DFT results

r²SCAN+U and HSE06 run on TiCrO3 (space group P1) (remark: signs depend on the cell's orientation) finished: piezoelectric strain coefficient d31 = 0.2 pC/N, piezoelectric strain coefficient d32 = -0.8 pC/N, piezoelectric strain coefficient d33 = 0.8 pC/N, piezoelectric strain coefficient d34 = -0.4 pC/N, piezoelectric strain coefficient d35 = -2.0 pC/N, piezoelectric strain coefficient d36 = -1.4 pC/N
r²SCAN with HSE06 band edges run on monazite-type bismuth orthophosphate, point defect Pm_Bi, under the most favorable growth conditions for the defect finished: defect formation energy at the valence band maximum (q = 0) = 0.02 eV
r²SCAN run on sodalite-type Al6Cd4O12Te finished: bulk modulus B_0 = 107 GPa
MACE-MPA-0 (machine-learned potential) run on SnZrYC (space group P63mc) (remark: without LO-TO splitting) finished: top zone-centre optical mode = 385 cm-1
r²SCAN run on Zn4Ni9Sr (space group I4/mcm) finished: saturation magnetisation μ_0M_s = 0.13 T, spin polarization P at the Fermi energy = -48 %
r²SCAN run on V4CrRh (space group P-4m2) finished: volumetric mass density = 7.52 g/cm3, energy above the lowest-energy combination of other phases = 71 meV/atom, cohesive energy (E_coh) = 4.79 eV per atom, electronic DOS g(E_F) = 0.72 per eV per atom
GGA-PBEsol run on Ni6TaHf (space group P-6m2) finished: lowest zone-center optical phonon frequency (negative if imaginary) = 93.02 cm-1, 300 K lattice-scattering resistivity in the basal plane = 30.60 μΩ·cm, phonon-limited resistivity along the c axis at 300 K = 16.56 μΩ·cm, electron-phonon coupling constant λ = 0.187, electron MFP at 300 K = 11.94 nm
GGA-PBEsol run on Zn2CdMgSe4 (space group Amm2) finished: volume per atom = 24.7 Å^3/atom